{"compound": "PdAgSn6", "space_group": "R-3, no. 148", "method": "HSE12", "conventional cell volume (hexagonal axes, Z = 3) [Å³]": 596.2}
{"compound": "EuCuF6", "space_group": "R-3, no. 148", "method": "r2SCAN", "conventional cell volume (hexagonal axes) [Å³]": 336.0, "number of formula units Z": 3, "volume per atom [Å³]": 14.00}
{"compound": "RhInSn", "space_group": "Fmmm, no. 69", "method": "r2SCAN", "conventional cell volume [Å³]": 474.5, "number of formula units Z": 8}
{"compound": "BaPbZr2O6", "space_group": "Pmm2, no. 25", "method": "SevenNet-0 (machine-learned potential)", "conventional cell volume [Å³]": 153.7, "number of formula units Z": 1}
{"compound": "Ag3F8", "space_group": "P-1, no. 2", "method": "HSE06", "conventional cell volume [Å³]": 183.3, "number of atoms in the cell": 11}
{"compound": "AlGaS2Te", "space_group": "Cc, no. 9", "method": "HSE06", "conventional cell volume (20 atoms) [Å³]": 519.0}
{"compound": "CdIn2S4", "space_group": "R-3m, no. 166", "method": "HSE06+D3", "conventional cell volume (hexagonal axes, 21 atoms) [Å³]": 459.2}
{"compound": "PdAl6", "space_group": "Cmcm, no. 63", "method": "r2SCAN", "conventional cell volume [Å³]": 449.7, "number of atoms in the cell": 28}
{"compound": "Mn2B2Ge", "space_group": "Cmmm, no. 65", "method": "PBEsol", "conventional cell volume (Z = 2) [Å³]": 90.49}
{"compound": "spinel CdIn2O4", "space_group": "Fd-3m", "method": "MACE-MPA-0 (machine-learned potential)", "conventional cell volume [Å³]": 809.5, "number of atoms in the cell": 56}
{"compound": "CdMnTe2", "space_group": "I-42d", "method": "PET-OMat-S (machine-learned potential)", "remark": "not the ground state", "conventional cell volume (Z = 4) [Å³]": 543.6}
{"compound": "Ni3RhO6", "space_group": "R3", "method": "r2SCAN", "conventional cell volume (hexagonal axes) [Å³]": 282.3, "number of atoms in the cell": 30}
{"compound": "K3Sc2AlSb3H3", "space_group": "R3, no. 146", "method": "PET-MAD-S 1.6+D3(BJ) (machine-learned potential)", "conventional cell volume (hexagonal axes, 36 atoms) [Å³]": 959.4}
{"compound": "YFe3", "space_group": "R-3m, no. 166", "method": "PBE", "conventional cell volume (hexagonal axes, Z = 9) [Å³]": 544.8}
{"compound": "HBO2", "space_group": "C2", "method": "r2SCAN", "conventional cell volume (Z = 4) [Å³]": 111.0, "volume per atom [Å³]": 6.940}
{"compound": "layered perovskite Sr2MoO4", "space_group": "I4/mmm", "method": "PBEsol", "conventional cell volume [Å³]": 193.4, "number of formula units Z": 2}
{"compound": "LaAgO", "space_group": "P4/nmm, no. 129", "method": "MS1", "conventional cell volume [Å³]": 128.1, "number of atoms in the cell": 6}
{"compound": "Hf12Al4C9", "space_group": "C2/m, no. 12", "method": "r2SCAN", "conventional cell volume (Z = 2) [Å³]": 709.0, "volume per atom [Å³]": 14.18}
{"compound": "Zr6SiSb2", "space_group": "P-62m, no. 189", "method": "r2SCAN", "conventional cell volume (Z = 1) [Å³]": 195.7}
{"compound": "Hf3Zr2S2Se8", "space_group": "Cm, no. 8", "method": "r²SCAN+D3(BJ)", "conventional cell volume (30 atoms) [Å³]": 745.1}
{"compound": "Zr2CS", "space_group": "R-3m, no. 166", "method": "r2SCAN", "conventional cell volume (hexagonal axes, Z = 6) [Å³]": 371.8}
{"compound": "Ba2CaPt7Al2", "space_group": "R-3m, no. 166", "method": "r2SCAN", "conventional cell volume (hexagonal axes) [Å³]": 709.6, "number of formula units Z": 3}
{"compound": "Fe2CoPt2Ni3", "space_group": "Pmmm, no. 47", "method": "PBEsol", "conventional cell volume [Å³]": 95.48, "number of atoms in the cell": 8}
{"compound": "Ga2PuBr5", "space_group": "Fmmm, no. 69", "method": "r²SCAN+rVV10", "conventional cell volume (32 atoms) [Å³]": 1164}